## LaRu4AlGe3 (space group I4mm, No. 107)
r2SCAN results
total magnetic moment: 0.00 μB/formula unit